Simulation summary

According to r2SCAN+rVV10, ScTl2NaI6 [R3, No. 146] has an EFG tensor eigenvalue V_zz for Na of 0.145 ×10²¹ V/m², an EFG asymmetry (Na) of 0.00, a magnitude of C_Q(Na) of 0.364 MHz, a highest nuclear quadrupole resonance frequency of sodium of 0.182 MHz, an EFG tensor eigenvalue V_zz for Sc of 0.169 ×10²¹ V/m² and an EFG asymmetry (Sc) of 0.00.
According to r2SCAN+rVV10, Ac2YK3Te6 [C2/m, No. 12] has an EFG tensor eigenvalue V_zz for Y of -0.189 ×10²¹ V/m², an EFG asymmetry (Y) of 0.21, an EFG tensor eigenvalue V_zz for Ac of 5.33 ×10²¹ V/m² and an EFG asymmetry (Ac) of 0.01.
According to r2SCAN, Co4CaGe6 [I-42m, No. 121] has an EFG tensor eigenvalue V_zz for Ca of 3.61 ×10²¹ V/m², an EFG asymmetry (Ca) of 0.00, a magnitude of C_Q(Ca) of 3.56 MHz, a highest nuclear quadrupole resonance frequency of calcium of 0.763 MHz, an EFG tensor eigenvalue V_zz for Co of -3.72 ×10²¹ V/m² and an EFG asymmetry (Co) of 0.73.
At the r2SCAN+rVV10 level, La2GeTe [Pmmn, No. 59] shows an EFG tensor eigenvalue V_zz for Ge of 3.38 ×10²¹ V/m², an EFG asymmetry (Ge) of 0.42, a magnitude of C_Q(Ge) of 16.0 MHz, a highest nuclear quadrupole resonance frequency of germanium of 2.63 MHz, an EFG tensor eigenvalue V_zz for Te of -3.86 ×10²¹ V/m² and an EFG asymmetry (Te) of 0.18.
At the r2SCAN+U level, Ba3YTi2O8 [P-1] shows an EFG tensor eigenvalue V_zz for Y of -3.54 ×10²¹ V/m² and an EFG asymmetry (Y) of 0.69.
At the r2SCAN+U level, CsCeP4O12 [P21] shows an EFG tensor eigenvalue V_zz for Cs of -5.16 ×10²¹ V/m², an EFG asymmetry (Cs) of 0.92, a magnitude of C_Q(Cs) of 0.428 MHz and a highest nuclear quadrupole resonance frequency of cesium of 0.083 MHz.
According to r2SCAN, PaLaS3 [Pnma, No. 62] has an EFG tensor eigenvalue V_zz for La of -9.25 ×10²¹ V/m², an EFG asymmetry (La) of 0.50, a magnitude of C_Q(La) of 46.1 MHz and a highest nuclear quadrupole resonance frequency of lanthanum of 9.61 MHz.
According to r2SCAN+U, Mn3Cr2SbP6O24 [P1, No. 1] has an EFG tensor eigenvalue V_zz for Sb of 2.48 ×10²¹ V/m², an EFG asymmetry (Sb) of 0.77, a magnitude of C_Q(Sb) of 32.6 MHz and a highest nuclear quadrupole resonance frequency of antimony of 8.96 MHz.
According to r2SCAN+rVV10, LuRb3P2 [Ibam, No. 72] has an EFG tensor eigenvalue V_zz for Lu of -15.5 ×10²¹ V/m², an EFG asymmetry (Lu) of 0.22, a magnitude of C_Q(Lu) of 1306 MHz, a highest nuclear quadrupole resonance frequency of lutetium of 279 MHz, an EFG tensor eigenvalue V_zz for P of 2.15 ×10²¹ V/m² and an EFG asymmetry (P) of 0.07.
According to r2SCAN, Al8ZrSc3 [P3m1, No. 156] has an EFG tensor eigenvalue V_zz for Zr of -0.86 ×10²¹ V/m², an EFG asymmetry (Zr) of 0.00, a magnitude of C_Q(Zr) of 3.67 MHz and a highest nuclear quadrupole resonance frequency of zirconium of 1.10 MHz.
According to r2SCAN+rVV10, CeAgBr6 [P-1] has an EFG tensor eigenvalue V_zz for Ag of -3.59 ×10²¹ V/m² and an EFG asymmetry (Ag) of 0.86.
At the r2SCAN level, In4CuY5 [P4/mmm, No. 123] shows an EFG tensor eigenvalue V_zz for Cu of 1.73 ×10²¹ V/m², an EFG asymmetry (Cu) of 0.00, a magnitude of C_Q(Cu) of 9.18 MHz and a highest nuclear quadrupole resonance frequency of copper of 4.59 MHz.